Computed values

[HSE06] monoclinic ZrO2 (space group P21/c), Cl on O's site next to a vacancy of O: μ_spin(q = +3) = 0 μ_B, μ_spin(q = +2) = 1 μ_B, μ_spin(q = +1) = 0 μ_B, μ_spin(q = 0) = 1 μ_B, μ_spin(q = -1) = 0 μ_B, μ_spin(q = -2) = 1 μ_B
[HSE06] rhombohedral LaAlO3 (space group R-3c), N on O's site next to a vacancy of Al: μ_spin(q = +2) = 0 μ_B, μ_spin(q = +1) = 1 μ_B, μ_spin(q = -3) = 1 μ_B, μ_spin(q = -4) = 0 μ_B
[HSE06] hexagonal GeO2, germanium vacancy (V_Ge) (remark: v_Ge(-4) may not be converged; v_Ge can rearrange into a lower defect): μ_spin(q = -4) = 0 μ_B
[HSE06] alpha-quartz SiO2 (space group P3_221), nitrogen–phosphorus complex (N_O–P_Si): μ_spin(q = +1) = 1 μ_B, μ_spin(q = 0) = 0 μ_B